First-principles data

Task: estimate the r2SCAN result for La6VN (space group P4/nmm, No. 129).
Answer: cell volume V 1493 Å³ and number of atoms in the cell 48

Q: What does PBE give for CoPtIr2Si4 (space group Pm)?
A: The cell volume V is 112.7 Å³, the number of atoms in the cell is 8 and the volume per atom is 14.08 Å³.

Q: What does r2SCAN+rVV10 give for Cu2ZnI2Cl4 (space group P2, No. 3)?
A: The cell volume V (Z = 1) is 282.6 Å³.

Task: estimate the PBE+D3 result for cotunnite-type stannous chloride.
Answer: cell volume V (Z = 4) 313.2 Å³